Computed values

| Formula | Symmetry | Functional | Relative permittivity εr (electronic contribution, averaged over directions) | Mean long-wavelength refractive index |
|---|---|---|---|---|
| Cd2Mg2SSe3 | Amm2 | r2SCAN | 5.025 | 2.242 |